First-principles data

| Compound | Space group | Method | Remark | Result |
|---|---|---|---|---|
| HSF | P212121 | rVV10 | doubtful: it relaxed to a cell whose proportions differ from the given one's by over 8% | cell volume 148.2 Å³; number of atoms in the cell 12 |
| pyrochlore yttrium hafnate | - | PET-OMat-S (machine-learned potential) | - | cell volume (88 atoms) 1159 Å³ |